Simulation summary

Task: estimate the SG4 result for Zr8CuAgGa2 (P422).
Answer: unit-cell volume (Z = 1) 235.8 Å³

Task: estimate the r2SCAN meta-GGA result for AgMg8Cd7Te16 (Pm).
Answer: cell volume V (32 atoms) 1098 Å³ and volume per atom 34.32 Å³